DFT results

When SnTi₂ (space group P6₃/mmc) is calculated with vdW-DF2, the density of states within about 0.4 eV of the Fermi level is 0.957 states/eV per atom.
When Ir₂Pd₃ (space group C2/m) is calculated with HSEsol, the density of states within about 0.4 eV of the Fermi level is 0.856 states/eV per atom.